We ran r2SCAN meta-GGA on ordered Hf$_{0.5}$Zr$_{0.5}$Zn in P4/mmm and found that its nearest-neighbour Hf–Zn distance is 2.83 Å and its nearest-neighbour Zr–Zn distance is 2.89 Å.
When Zr2InGa in P4/mmm is calculated with r2SCAN meta-GGA, the nearest-neighbour Zr–Ga distance is 2.92 Å and the shortest In–In bond length is 3.08 Å.
We ran r2SCAN meta-GGA on CaRuO4F in C2/m and found that its nearest-neighbour Ru–O distance is 1.70 Å and its nearest-neighbour Ca–F distance is 2.16 Å.
When K$_2$O$_4$TaTl in Fmm2 is calculated with r2SCAN meta-GGA, the nearest-neighbour Ta–O distance is 1.85 Å, the nearest-neighbour Tl–O distance is 2.61 Å and the nearest-neighbour K–O distance is 2.62 Å.
We ran r2SCAN meta-GGA on RhZn$_4$Zr$_5$ in P4/mmm and found that its nearest-neighbour Zr–Rh distance is 2.84 Å and its nearest-neighbour Zr–Zn distance is 2.87 Å.
We ran r2SCAN+U on CeNb$_2$O$_8$V in Cmmm and found that its nearest-neighbour Nb–O distance is 1.94 Å, its nearest-neighbour V–O distance is 1.99 Å and its nearest-neighbour Ce–O distance is 2.29 Å.
We ran r2SCAN meta-GGA on YSc2Pd3 in P4/mmm and found that its nearest-neighbour Sc–Pd distance is 2.82 Å and its nearest-neighbour Y–Pd distance is 3.06 Å.
We ran r2SCAN+U on Ba$_7$F$_{23}$Mn$_8$O$_{10}$V$_2$ in Cmmm and found that its nearest-neighbour V–O distance is 1.69 Å, its nearest-neighbour Mn–O distance is 1.90 Å, its nearest-neighbour Mn–F distance is 2.00 Å and its nearest-neighbour Ba–F distance is 2.61 Å.
When F$_8$Na$_2$NiPd in Cmmm is calculated with r2SCAN+U, the nearest-neighbour Ni–F distance is 1.88 Å, the nearest-neighbour Pd–F distance is 1.91 Å and the nearest-neighbour Na–F distance is 2.17 Å.
When B$_2$Fe$_5$SiZr$_2$ in Pm is calculated with r2SCAN meta-GGA, the nearest-neighbour Fe–B distance is 2.10 Å, the nearest-neighbour Fe–Si distance is 2.43 Å and the nearest-neighbour Zr–B distance is 2.49 Å.
We ran r2SCAN meta-GGA on Fe2TiSi in P4/mmm and found that its nearest-neighbour Fe–Si distance is 2.45 Å and its nearest-neighbour Fe–Ti distance is 2.45 Å.
When Br$_6$CaCrCs$_2$ in C2/m is calculated with r2SCAN+U+rVV10, the nearest-neighbour Cr–Br distance is 2.58 Å, the nearest-neighbour Ca–Br distance is 2.84 Å and the nearest-neighbour Cs–Br distance is 3.76 Å.
When Na3PbIn3I8 in R-3m is calculated with r2SCAN+rVV10, the nearest-neighbour Na–I distance is 3.20 Å, the nearest-neighbour Pb–I distance is 3.25 Å and the nearest-neighbour In–I distance is 3.45 Å.
We ran r2SCAN meta-GGA on Ag$_2$AuGe in C2/c and found that its nearest-neighbour Au–Ge distance is 2.57 Å and its nearest-neighbour Ag–Ge distance is 2.80 Å.
When C$_{14}$H$_{12}$F$_2$N$_4$O$_4$ in Cc is calculated with r2SCAN+rVV10, the nearest-neighbour H–N distance is 1.02 Å, the nearest-neighbour C–H distance is 1.08 Å, the nearest-neighbour C–O distance is 1.22 Å, the nearest-neighbour C–N distance is 1.33 Å, the nearest-neighbour C–F distance is 1.34 Å and the shortest C–C bond length is 1.38 Å.
We ran r2SCAN meta-GGA on As$_2$SiTi$_6$ in P-62m and found that its nearest-neighbour Ti–Si distance is 2.47 Å and its nearest-neighbour Ti–As distance is 2.58 Å.
We ran r2SCAN meta-GGA on Au2ZnSb in C2/m and found that its nearest-neighbour Au–Zn distance is 2.64 Å and its nearest-neighbour Au–Sb distance is 2.88 Å.
When C$_{11}$H$_8$Cl$_3$HgN$_3$O in P-1 is calculated with r2SCAN+rVV10, the nearest-neighbour N–H distance is 1.02 Å, the nearest-neighbour C–H distance is 1.08 Å, the nearest-neighbour C–O distance is 1.23 Å, the nearest-neighbour C–N distance is 1.33 Å, the shortest C–C bond length is 1.38 Å and the nearest-neighbour C–Cl distance is 1.74 Å.
When Ca$_6$MgSr in R-3m is calculated with r2SCAN meta-GGA, the nearest-neighbour Ca–Mg distance is 3.48 Å and the nearest-neighbour Sr–Mg distance is 3.67 Å.
When Sr8Mg2Zn in C2/m is calculated with r2SCAN meta-GGA, the nearest-neighbour Sr–Zn distance is 3.30 Å and the nearest-neighbour Sr–Mg distance is 3.57 Å.
We ran r2SCAN+U on Co$_2$O$_5$Sr$_2$ in Cm and found that its nearest-neighbour Co–O distance is 1.75 Å and its nearest-neighbour Sr–O distance is 2.43 Å.
We ran r2SCAN meta-GGA on Ag3AuSe2 in R32 and found that its nearest-neighbour Au–Se distance is 2.48 Å and its nearest-neighbour Ag–Se distance is 2.80 Å.
We ran r2SCAN meta-GGA on GeRhTe in P2$_1$ and found that its nearest-neighbour Rh–Ge distance is 2.44 Å and its nearest-neighbour Rh–Te distance is 2.60 Å.
When Hf in Fm-3m is calculated with r2SCAN meta-GGA, the shortest Hf–Hf bond length is 3.17 Å.